Computed values

Calculations on the (100) facet of Zn2SrGeSi (I4mm, tetragonal) (8.7 Å thick layer) with N12 yield a workfunction of 3.09 eV.
Calculations on ReBa2TlN4 (P2_1/m, monoclinic) with r2SCAN yield a m*h,b of 0.84 m₀, a hole effective mass along [10−1] of 4.4 m₀ and an effective hole mass 19° away from the [101] direction of 8.9 m₀.
Calculations on amorphous Ge39Ga30Se31 with r2SCAN+rVV10 (remark: a learned potential made the glass; its conductivities tend to be high) yield a Cahill-Pohl minimum thermal conductivity at room temperature of 0.53 W/mK, a Cahill minimum lattice thermal conductivity κ_min at high temperature of 0.56 W/mK, a longitudinal wave velocity of 3.90 km/s and a shear sound velocity of 2.25 km/s.
With r2SCAN, we obtain for Ti2Co3Ge (P63/mmc) a bulk modulus of 168 GPa.